{"compound": "amorphous Ni50W24Ir14B12", "method": "r²SCAN", "remark": "a learned potential made the glass; this method failed its lab check", "total thermal conductivity λ at T = 100 K [W/m·K]": 2.11, "total thermal conductivity λ at T = 150 K [W/m·K]": 3.01, "total thermal conductivity λ at T = 200 K [W/m·K]": 3.88, "total thermal conductivity λ at T = 250 K [W/m·K]": 4.73, "total thermal conductivity λ at T = 400 K [W/m·K]": 7.29, "total thermal conductivity λ at T = 500 K [W/m·K]": 9.00}
{"compound": "amorphous W68Zr32", "method": "r²SCAN", "remark": "a learned potential made the glass; this method failed its lab check", "total thermal conductivity λ at T = 100 K [W/m·K]": 2.02, "total thermal conductivity λ at T = 150 K [W/m·K]": 2.87, "total thermal conductivity λ at T = 200 K [W/m·K]": 3.70, "total thermal conductivity λ at T = 250 K [W/m·K]": 4.53, "total thermal conductivity λ at T = 400 K [W/m·K]": 7.08, "total thermal conductivity λ at T = 500 K [W/m·K]": 8.84}
{"compound": "amorphous P5Si28Ti16Zr51 alloy", "method": "r²SCAN", "remark": "a learned potential made the glass; this method failed its lab check", "total thermal conductivity λ at T = 100 K [W/m·K]": 1.57, "total thermal conductivity λ at T = 150 K [W/m·K]": 2.23, "total thermal conductivity λ at T = 200 K [W/m·K]": 2.85, "total thermal conductivity λ at T = 250 K [W/m·K]": 3.46, "total thermal conductivity λ at T = 400 K [W/m·K]": 5.28, "total thermal conductivity λ at T = 500 K [W/m·K]": 6.52}